Calculated properties

NaCl-type ThN; r2SCAN meta-GGA; volume of the conventional unit cell 138.2 Å³; number of atoms in the cell 8
TaAlO₄ (No. 13); DFT (PBEsol); volume of the conventional unit cell (12 atoms) 120.8 Å³
ThCr2Si2-type Co₂SrSi₂; r2SCAN meta-GGA; volume of the conventional unit cell 165.5 Å³; number of atoms in the cell 10
ThHO (No. 216); DFT (PBE); volume of the conventional unit cell (Z = 4) 173.2 Å³
Ca₃AsBrCl₂ (No. 123); DFT (PBEsol); volume of the conventional unit cell 190.4 Å³; number of atoms in the cell 7
FeCu₂Se₃ (No. 187); DFT (PBE) (remark: not the ground state); volume of the conventional unit cell 248.2 Å³; number of formula units Z 2
TaCu₃TeSe₃ (No. 160); r2SCAN+rVV10; volume of the conventional unit cell (hexagonal axes) 552.7 Å³; number of atoms in the cell 24
W₄Gd₂O₁₅ (No. 2); r2SCAN meta-GGA; volume of the conventional unit cell 965.2 Å³; number of atoms in the cell 63